Simulation summary

r2SCAN+rVV10 gives SrSbH (space group #129) a cell volume (6 atoms) of 152.3 Å³ and a volume per atom of 25.39 Å³.
PBEsol predicts that MgPO₃ (space group #148) has a cell volume (hexagonal axes, Z = 6) of 281.4 Å³.
r2SCAN predicts that HfVSb (space group #139) has a cell volume of 230.2 Å³ and a number of atoms in the cell of 12.
PET-OMAD-S (machine-learned potential) predicts that Si6CSn4Ge (space group P1) has a cell volume of 265.7 Å³, a number of formula units Z of 1 and a volume per atom of 22.14 Å³.
r2SCAN+rVV10 gives Mg₂Ga₂O₅ (space group #46) a cell volume (Z = 4) of 366.8 Å³ and a volume per atom of 10.19 Å³.
PBE gives TiNb₄Al₂Si (space group #140) a cell volume (32 atoms) of 535.7 Å³.
PBEsol predicts that Hg₂Pt₂Ga (space group #71) has a cell volume (10 atoms) of 183.6 Å³ and a volume per atom of 18.36 Å³.
r2SCAN gives Ta7B4C4 (space group Immm) a cell volume of 323.1 Å³, a number of formula units Z of 2 and a volume per atom of 10.77 Å³.
LDA predicts that Na₅LuW₄O₁₆ (space group #12) has a cell volume of 713.4 Å³ and a number of formula units Z of 2.
r2SCAN predicts that Ir₂O₃ (space group #31) has a cell volume of 557.0 Å³ and a number of formula units Z of 10.
r2SCAN+U gives CsCoO₂ (space group #122) a cell volume of 285.9 Å³, a number of formula units Z of 4 and a volume per atom of 17.87 Å³.
MACE-MPA-0 (machine-learned potential) gives Ge₆Se₅ (space group #12) a cell volume of 535.8 Å³ and a number of formula units Z of 2.